Formula; Symmetry; Case; Functional; Remark; Result
trigonal UAgLiCl6; P-31c; -; r2SCAN+U; -; "field gradient Vzz (Li) -0.015 ×10²¹ V/m²; field gradient's asymmetry (Li) 0.00; quadrupole coupling size (Li) 0.015 MHz; highest NQR line (Li) 0.007 MHz; field gradient Vzz (Ag) -0.28 ×10²¹ V/m²; field gradient's asymmetry (Ag) 0.00"
HfNbRh6; P4/mmm; -; DFT-r2SCAN; -; "field gradient Vzz (Hf) 1.27 ×10²¹ V/m²; field gradient's asymmetry (Hf) 0.00; quadrupole coupling size (Hf) 104 MHz; highest NQR line (Hf) 22.2 MHz; field gradient Vzz (Nb) -0.36 ×10²¹ V/m²; field gradient's asymmetry (Nb) 0.00"
tetragonal Au2YCa; P4/mmm; -; DFT-r2SCAN; -; "field gradient Vzz (Ca) -0.79 ×10²¹ V/m²; field gradient's asymmetry (Ca) 0.00; quadrupole coupling size (Ca) 0.776 MHz; highest NQR line (Ca) 0.166 MHz; field gradient Vzz (Y) 0.72 ×10²¹ V/m²; field gradient's asymmetry (Y) 0.00"
VSe2H; -; neutral selenium monovacancy in a sheet, calculated in a cell of 48 atoms; TASK; -; ionization potential 5.33 eV
rhombohedral As8Se3; R-3m; -; r2SCAN+D4; -; magnetic moment 0.00 μB/atom
MgZr3; Pmm2; -; EAM (force field); -; bulk modulus 104 GPa
rhombohedral CdSiN2; R-3m; -; DFT-PBEsol; -; lowest optical phonon at the zone centre (negative if imaginary) 116.3 cm⁻¹
triclinic AuTlSe6; P-1; -; r2SCAN+rVV10; -; formation energy -0.04 eV/atom
monoclinic IrSr6Ba; C2/c; -; DFT-r2SCAN; -; "shear modulus 7.1 GPa; Young's modulus 17.8 GPa; Poisson ratio 0.25; density 3.45 g/cm³; hydrostatic bulk modulus 11.8 GPa; universal anisotropy index 0.50"
rhombohedral LuRbO2; R-3m; -; DFT-HSE06; -; static dielectric constant 14.3
orthorhombic Sn3Ag2Y2; Cmcm; -; DFT-r2SCAN; -; volume 24.2 Å³/atom
orthorhombic MgCaSrAs2; Cmc21; neutral calcium monovacancy, calcium-rich environment; r2SCAN+rVV10; -; "unrelaxed formation energy 4.72 eV; change of net moment 0.0 μB"
orthorhombic AgY3N; Imma; -; DFT-r2SCAN; -; "density 5.96 g/cm³; energy above competing phases -5 meV/atom; cohesive energy 4.92 eV/atom; states at Fermi level 0.76 per eV per atom"
rhombohedral Au3AsS3; R3c; -; DFT-HSE06; -; "calculated least direct gap 2.58 eV; calculated band gap with spin-orbit coupling 2.27 eV"
rhombohedral Sb2Te2Se; R3m; -; r2SCAN+rVV10 and r2SCAN; -; "strongest infrared line 57 cm-1; strongest infrared line's intensity 3403 km/mol; total infrared intensity 4760 km/mol; highest polar longitudinal frequency 182 cm-1"
alpha-AlBaF5; -; -; DFT-r2SCAN; signs depend on the cell's orientation; "piezoelectric strain coefficient (d14) -4.8 pC/N; piezoelectric strain coefficient (d25) 0.9 pC/N; piezoelectric strain coefficient (d36) -3.2 pC/N"